Computed values

When B4 Mo3 V1 [Amm2] is calculated with DFT-r2SCAN, the total magnetic moment is 0.00 μB per formula unit.
We ran DFT-r2SCAN on Al2 Ni8 P1 [I4/mmm] and found that its total magnetic moment is 0.00 μB per formula unit.
We ran r2SCANh on Cr1 Rb1 Te2 [R-3m] (remark: the magnetic order is undecided) and found that its total magnetic moment is 3.0 μB per formula unit.
We ran DFT-r2SCAN on C14 Laves phase YRe<sub>2</sub> and found that its total magnetic moment is 0.00 μB per formula unit.
We ran DFT-PBEsol on Ag2 Lu1 [I4/mmm] and found that its total magnetic moment is 0.00 μB per formula unit.
We ran rSCAN on Al2 C2 Cr1 Zr3 [P3m1] (remark: another spin order may be lower) and found that its total magnetic moment is 1.92 μB per formula unit.
We ran r2SCAN+rVV10 on Cs2ScPuBr6 [Fm-3m] and found that its total magnetic moment is 7.0 μB per formula unit.
When Fe1 Sb1 V1 [P6<sub>3</sub>/mmc] is calculated with DFT-PBEsol (remark: the magnetic order is undecided), the total magnetic moment is 0.00 μB per formula unit.